Simulation summary

BaPbTi2O6 (space group I4mm, no. 107) / r2SCAN / unit cell volume (20 atoms) 260.4 Å³
AgCd2AlTe4 (space group I-42m, no. 121) / PBEsol / cell volume V 512.1 Å³ / number of formula units Z 2 / volume per atom 32.01 Å³